Crystal & Theory & Remark & Result \\
\hline
stoichiometric Au$_5$Sn & DFT (r2SCAN) & - & relative formation volume -4.27 %; heat of formation -16.14 kJ/mol; energy above the convex hull of competing phases 21.06 kJ/mol; Young modulus 48.600 GPa; B 130.1 GPa; G 16.9 GPa \\
AuAl$_2$ with 6 of 14 Al atoms replaced by Ga & DFT (r2SCAN) & - & relative formation volume 5.17 %; heat of formation -0.369 eV/atom; energy above the convex hull of competing phases 0.0041 eV/atom \\
AuSn$_4$ with 2 of 4 Au atoms replaced by Pd & DFT (r2SCAN) & - & relative formation volume -2.05 %; heat of formation -0.1646 eV/atom; energy above the convex hull of competing phases 0.0126 eV/atom \\
Ag$_3$Sn with 1 of 6 Sn atoms replaced by Pb & DFT (r2SCAN) & - & relative formation volume -4.92 %; heat of formation 0.000708 eV/atom; energy above the convex hull of competing phases 0.011 eV/atom \\
CoSb2 with Al on 5 of 16 Sb sites & DFT (r2SCAN) & it fails the test of stability & relative formation volume -10.9 %; heat of formation 0.00847 eV/atom; energy above the convex hull of competing phases 0.31 eV/atom \\
Au$_4$Al with 5/16 of the Au sublattice occupied by Cu and 2/4 of the Al sublattice by Zn & DFT (r2SCAN) & - & relative formation volume -0.44 %; heat of formation -0.1577 eV/atom; energy above the convex hull of competing phases 0.0094 eV/atom \\
Pd$_{20}$Sb$_7$ with 10/20 of the Pd sublattice occupied by Ni and 1/7 of the Sb sublattice by Bi & DFT (r2SCAN) & it fails the test of stability & relative formation volume -16.4 %; heat of formation -0.215 eV/atom; energy above the convex hull of competing phases 0.068 eV/atom \\
AuSn with Pt on 4 of 10 Au sites & DFT (r2SCAN) & - & relative formation volume -1.61 %; heat of formation -0.3736 eV/atom; energy above the convex hull of competing phases 0.0098 eV/atom \\
Ni2In3 with Au on 4 of 8 Ni sites and Zn on 6 of 12 In sites & DFT (r2SCAN) & - & relative formation volume -2.74 %; heat of formation -0.224 eV/atom; energy above the convex hull of competing phases 0.048 eV/atom \\
Cu$_3$Sn with 15/30 of the Cu sublattice occupied by Ag and 2/10 of the Sn sublattice by Pb & DFT (r2SCAN) & it fails the test of stability & relative formation volume -5.67 %; heat of formation 0.0470 eV/atom; energy above the convex hull of competing phases 0.067 eV/atom \\
CoAl with 3 of 10 Co atoms replaced by Fe & DFT (r2SCAN) & - & relative formation volume -15.9 %; heat of formation -0.435 eV/atom; energy above the convex hull of competing phases -0.0030 eV/atom \\
Cu$_3$Sb with 5/18 of the Cu sublattice occupied by Ag and 3/6 of the Sb sublattice by Ga & DFT (r2SCAN) & - & relative formation volume -8.18 %; heat of formation 0.0480 eV/atom; energy above the convex hull of competing phases 0.10 eV/atom \\
Ag$_3$Sn with 1 of 6 Sn atoms replaced by In & DFT (r2SCAN) & - & relative formation volume -5.37 %; heat of formation -0.0205 eV/atom; energy above the convex hull of competing phases -0.0019 eV/atom \\
stoichiometric Cu$_5$Sn$_4$ & DFT (r2SCAN) & - & relative formation volume -6.04 %; heat of formation -25.38 kJ/mol; energy above the convex hull of competing phases 14.4 kJ/mol; Young modulus 112 GPa; B 95 GPa; G 43 GPa \\
Cu$_3$Sn with 3/30 of the Cu sublattice occupied by Au and 5/10 of the Sn sublattice by Sb & DFT (r2SCAN) & it fails the test of stability & relative formation volume -9.87 %; heat of formation 0.0466 eV/atom; energy above the convex hull of competing phases 0.0820 eV/atom \\
Cu$_9$Al$_4$ with 4/36 of the Cu sublattice occupied by Fe and 2/16 of the Al sublattice by Ga & DFT (r2SCAN) & it fails the test of stability & relative formation volume -4.17 %; heat of formation -0.164 eV/atom; energy above the convex hull of competing phases 0.053 eV/atom \\
AgAl with 1 of 10 Ag atoms replaced by Ni & DFT (r2SCAN) & it fails the test of stability & relative formation volume -0.551 %; heat of formation -0.0193 eV/atom; energy above the convex hull of competing phases 0.081 eV/atom \\
AgAl with 5 of 10 Al atoms replaced by Ga & DFT (r2SCAN) & - & relative formation volume -3.80 %; heat of formation 0.00428 eV/atom; energy above the convex hull of competing phases 0.021 eV/atom \\
stoichiometric CoGa$_3$ & DFT (r2SCAN) & - & relative formation volume -10.4 %; heat of formation -75.2 kJ/mol; energy above the convex hull of competing phases -39.6 kJ/mol; Young modulus 178 GPa; B 114 GPa; G 72 GPa \\
Au$_5$Zn$_8$ with 3 of 10 Au atoms replaced by Ni & DFT (r2SCAN) & - & relative formation volume -2.06 %; heat of formation -0.204 eV/atom; energy above the convex hull of competing phases 0.0047 eV/atom \\
Ni$_3$Ga with 4/15 of the Ni sublattice occupied by Ag and 2/5 of the Ga sublattice by Sb & DFT (r2SCAN) & it fails the test of stability & relative formation volume -13.5 %; heat of formation -0.0485 eV/atom; energy above the convex hull of competing phases 0.17 eV/atom \\
stoichiometric Pd$_7$Ga$_3$ & DFT (r2SCAN) & - & relative formation volume -9.57 %; heat of formation -579.5 kJ/mol; energy above the convex hull of competing phases 1.4 kJ/mol; Young modulus 147.700 GPa; B 166.5 GPa; G 54.6 GPa \\
Ni$_2$In$_3$ with 2 of 8 Ni atoms replaced by Pd & DFT (r2SCAN) & - & relative formation volume -10.8 %; heat of formation -0.300 eV/atom; energy above the convex hull of competing phases 0.0080 eV/atom \\
Cu$_{10}$Sn$_3$ with 10/20 of the Cu sublattice occupied by Co and 2/6 of the Sn sublattice by Zn & DFT (r2SCAN) & it fails the test of stability & relative formation volume -6.05 %; heat of formation 0.0933 eV/atom; energy above the convex hull of competing phases 0.12 eV/atom \\